First-principles data

When Mg3Ag12In (space group P4/mmm) is calculated with r2SCAN meta-GGA, the real part of the dielectric function at 633 nm is -15 and the ε″(633 nm) is 3.0.

We ran r2SCAN+rVV10 on tetragonal Hf3Po2 (space group I4/mmm) and found that its real part of the dielectric function at 633 nm is 9.7 and its ε″(633 nm) is 10.